Task: estimate the DFT-HSE06 result for orthorhombic Al2ZnSiAs4 in P222_1.
Answer: volume of the unit cell (Z = 2) 356.6 Å³

Task: estimate the PET-MAD-S 1.6 (machine-learned potential) result for orthorhombic palladium monogermanide.
Answer: volume of the unit cell (Z = 4) 129.7 Å³